rhombohedral TiTeHI (R3m, rhombohedral)
functional: rVV10
hole effective mass m$_h$* harmonically averaged over directions: 0.976 mₑ
Hill-averaged shear modulus G$_H$: 19.37 GPa
polycrystalline Young's modulus (Hill): 49.71 GPa
C11: 107.6 GPa
C12: 39.80 GPa

Li3Sc2USe6 (C2/m)
functional: DFT (r2SCAN)
heat of formation: -1.73 eV per atom